hexagonal RhZr6Sb2 (No. 189)
functional: r²SCAN
Zr 4d partial density of states at the Fermi level per eV per Zr atom: 0.76
Rh 4d partial density of states at the Fermi level per eV per Rh atom: 0.27
Sb 5s partial density of states at the Fermi level per eV per Sb atom: 0.006
Sb 5p partial density of states at the Fermi level per eV per Sb atom: 0.061